Calculated properties

When Y₂SiWO₈ (I4̄, No. 82) is calculated with mBJ (remark: doubtful), the direction-averaged hole mass mh (harmonic mean) is 4.667 mₑ.